{"compound": "monoclinic Cs3TlSe3 (cesium thallium selenide)", "space_group": "C2/m", "method": "r2SCAN+rVV10 shifted to the HSE06 gap", "refractive index at 589 nm (at 37° from a)": 2.19, "refractive index at 589 nm (along b)": 2.38, "refractive index at 589 nm (at 50° from c)": 2.40}